First-principles data

We ran learned potential, on a structure that it relaxed and DFT didn't on tetragonal La3Co4Ge2Si2(001) surface (I4/mmm, tetragonal) and found that its machine-learning force field (MLFF) adsorption energy ΔE_ads of N at a geometry relaxed only with the MLFF is -1.29 eV.